At the r²SCAN with HSE06 band edges level, the point defect Arᵢ in B-Ta₂O₅ (remark: further charges may be stable) shows a number of unpaired electrons per defect of charge +3 of 1 and a number of unpaired electrons per defect of charge 0 of 0.00.

According to r²SCAN, Ba₂Pd₂Zn (space group C2/c) has a bandwidth of hyperbolic dispersion of 0.00 eV and an average imaginary part of the interband relative permittivity (800–2500 nm) of 28.

At the r²SCAN level, Ti₂Au₃ (space group P4/nmm) shows a N(E_F) with SOC of 0.42 per eV per atom.

At the r²SCAN + spin-orbit coupling level, ordered InSe₀.₅S₀.₅ (space group R3m) (remark: The undoped crystal's own electrons and holes change the coefficient by 10 μV/K or more up to 10¹⁸ per cm³ at 300 K, up to 10¹⁹ at 600 K and up to 10²⁰ at 900 K, and the second set's often at heavier doping and lower temperature too. Those values, of which some even have their sign reversed, hang on the gap, and on giving electrons and holes the same relaxation time. r2SCAN usually makes a gap too narrow. HSE06 gives these bands a gap of 0.49 eV) shows an undoped a-axis Seebeck coefficient at 300 K of -452 μV/K, an undoped a-axis Seebeck coefficient at 600 K of -290 μV/K, an undoped a-axis Seebeck coefficient at 900 K of -233 μV/K, a c-axis Seebeck coefficient α_c (undoped, T = 300 K) of 311 μV/K, a c-axis Seebeck coefficient α_c (undoped, T = 600 K) of 177 μV/K and a c-axis Seebeck coefficient α_c (undoped, T = 900 K) of 110 μV/K.

At the diffusion Monte Carlo on cohesion (with LDA's fixed nodes) level, Ca₃Al₂As₄ (space group C2/c) shows a cohesive energy E_coh from diffusion quantum Monte Carlo of 3.76 eV/atom.

At the r²SCAN level, BaSc₂S₄ (space group Cmcm) shows a number of 5p electrons per barium atom in filled states of 6.0, an occupied Ba 5p band center relative to the valence band maximum of -11.92 eV, a number of 3d electrons per scandium atom in filled states of 1.6, a number of 3p electrons per sulfur atom in filled states of 5.0 and an occupied S 3p band center relative to the valence band maximum of -2.10 eV.

At the r²SCAN level, AgPtPuO₆ (space group P3̄1c) shows a m_e* in the ab plane of 6.8 m0 and an effective electron mass in the c direction of 21 m0.

At the r²SCAN level, Ca₂PaRh₂ (space group C2/c) shows an average volume per atom of 25 Å³ per atom.

At the HSE level, Fe(BF₄)₃ (space group P6₃/m) shows a theoretical minimum direct band gap of 4.32 eV.

At the r²SCAN+U+rVV10 level, Cs₂NaVCl₆ (space group Fm3̄m) shows a modulus of rigidity of 16.3 GPa, a tensile modulus of 40.8 GPa, a Poisson ratio (ν) of 0.25, a crystal density of 3.40 g/cm3, a K of 27.2 GPa and a universal anisotropy index (5G_V/G_R + K_V/K_R − 6) of 0.04.

At the r²SCAN level, CaLa₂Ni₈Pt (space group R3̄m) shows a heat of formation of -0.3 eV/atom.

At the rSCAN level, Sc₃GeSe₂ (space group Immm) shows a heat of formation of -1.6 eV/atom.